DFT results

Ba2Ag2NiO2Se2 in I4/mmm
functional: r²SCAN
formation energy relative to the convex hull: 62 meV/atom
energy of cohesion: 4.26 eV/atom
density ρ: 6.89 g cm⁻³

Na2Mn(PO4)F in P21/c
functional: r2SCAN+U
formation energy relative to the convex hull: 0.0 meV/atom
density ρ: 3.32 g cm⁻³

Cs3CrH6 in Fm-3m
functional: r²SCAN
formation energy relative to the convex hull: 0.0 meV/atom
energy of cohesion: 2.24 eV/atom
density ρ: 3.85 g cm⁻³

C15H13Br3N2O3 in P-1
functional: r2SCAN+rVV10
formation energy relative to the convex hull: 317 meV/atom
energy of cohesion: 4.83 eV/atom
density ρ: 2.08 g cm⁻³